First-principles data

Gd(SO<sub>4</sub>)(OH) (space group P2<sub>1</sub>/c) | r²SCAN | ΔE to next CB (same spin) 0.00 eV | m<sub>h</sub> 4.3 m0 | hole density-of-states effective mass 7.4 m0 | effective density of states in the valence band at 300 K 5.1e+20 cm⁻³ | ΔE to next VB (same spin) 0.00 eV